Crystal & Space group & Theory & Remark & Curie Weiss temperature [K] \\
\hline
TiVPd & P4/nmm & r2SCAN & The state that began with all its spins parallel has lost its moments, and lies 14 meV per spin above this order in r2SCAN, which is far less than parallel spins do in the model. So its spins don't follow the model, and none of these values can be relied on & -320 \\
Ge$_{2}$MoF$_{8}$ & P-1, No. 2 & r²SCAN+U+rVV10 & - & 0.98 \\